Task: estimate the r²SCAN+rVV10 result for Li2Pt(OH)6 (lithium hexahydroxyplatinate) [P-3].
Answer: molar heat capacity at constant volume at 50 K 22 J/(mol K), molar heat capacity at constant volume at 100 K 68 J/(mol K), molar heat capacity at constant volume at 200 K 152 J/(mol K), molar heat capacity at constant volume at 298 K 204 J/(mol K), molar heat capacity at constant volume at 600 K 279 J/(mol K) and molar heat capacity at constant volume at 1000 K 314 J/(mol K)